We ran r2SCAN meta-GGA on tetragonal TaSnScO₆ (P4₂nm) and found that its largest Pockels coefficient is 3.05 pm/V, its largest n3r is 32.9 pm/V and its largest n3r over the permittivity along the field is 1.54 pm/V.